EuCoInSn₃ (#65) was studied in PBE+U, where its conventional cell volume equals 635.0 Å³, its number of formula units Z equals 4 and its volume per atom equals 26.46 Å³. ZnS (#156) was studied in PBE+D3(BJ), where its conventional cell volume equals 396.5 Å³ and its number of formula units Z equals 10.